1. PtP₂S₆ in R3, #146: r²SCAN+rVV10 phonon entropy S_ph(50 K) 18.9 J/(mol K), phonon entropy S_ph(100 K) 63.9 J/(mol K), phonon entropy S_ph(200 K) 152.1 J/(mol K), phonon entropy S_ph(298 K) 221.4 J/(mol K), phonon entropy S_ph(600 K) 363.6 J/(mol K), phonon entropy S_ph(1000 K) 474.3 J/(mol K)
2. ScGeMoO₆ in P4₂nm, #102: r²SCAN+U phonon entropy S_ph(50 K) 4.5 J/(mol K), phonon entropy S_ph(100 K) 25.2 J/(mol K), phonon entropy S_ph(200 K) 84.6 J/(mol K), phonon entropy S_ph(298 K) 142.2 J/(mol K), phonon entropy S_ph(600 K) 273.6 J/(mol K), phonon entropy S_ph(1000 K) 382.5 J/(mol K)
3. CaNbSi₂O₇ in C2, #5: r2SCAN phonon entropy S_ph(50 K) 9 J/(mol K), phonon entropy S_ph(100 K) 38 J/(mol K), phonon entropy S_ph(200 K) 111 J/(mol K), phonon entropy S_ph(298 K) 176 J/(mol K), phonon entropy S_ph(600 K) 327 J/(mol K), phonon entropy S_ph(1000 K) 456 J/(mol K)
4. GeSiSe₃ in P3̄1m, #162: r²SCAN+rVV10 phonon entropy S_ph(50 K) 24.5 J/(mol K), phonon entropy S_ph(100 K) 69.0 J/(mol K), phonon entropy S_ph(200 K) 134.5 J/(mol K), phonon entropy S_ph(298 K) 179.0 J/(mol K), phonon entropy S_ph(600 K) 262.0 J/(mol K), phonon entropy S_ph(1000 K) 325.0 J/(mol K)
5. AgPtTeO₆ in C2/c, #15: r2SCAN phonon entropy S_ph(50 K) 14.4 J/(mol K), phonon entropy S_ph(100 K) 47.7 J/(mol K), phonon entropy S_ph(200 K) 116.1 J/(mol K), phonon entropy S_ph(298 K) 175.5 J/(mol K), phonon entropy S_ph(600 K) 308.7 J/(mol K), phonon entropy S_ph(1000 K) 417.6 J/(mol K)
6. HoCoGe in Pnma, #62: r2SCAN phonon entropy S_ph(50 K) 10.5 J/(mol K), phonon entropy S_ph(100 K) 36.6 J/(mol K), phonon entropy S_ph(200 K) 78.6 J/(mol K), phonon entropy S_ph(298 K) 106.5 J/(mol K), phonon entropy S_ph(600 K) 157.5 J/(mol K), phonon entropy S_ph(1000 K) 195.6 J/(mol K)
7. ordered Ba₀.₈Sr₀.₂S in Immm, #71: r²SCAN+rVV10 phonon entropy S_ph(50 K) 9.6 J/(mol K), phonon entropy S_ph(100 K) 28.8 J/(mol K), phonon entropy S_ph(200 K) 57.4 J/(mol K), phonon entropy S_ph(298 K) 76.2 J/(mol K), phonon entropy S_ph(600 K) 110.2 J/(mol K), phonon entropy S_ph(1000 K) 135.6 J/(mol K)
8. NiCrO₄ in Cmcm, #63: r²SCAN+U phonon entropy S_ph(50 K) 4.2 J/(mol K), phonon entropy S_ph(100 K) 22.2 J/(mol K), phonon entropy S_ph(200 K) 66.0 J/(mol K), phonon entropy S_ph(298 K) 104.4 J/(mol K), phonon entropy S_ph(600 K) 190.2 J/(mol K), phonon entropy S_ph(1000 K) 261.6 J/(mol K)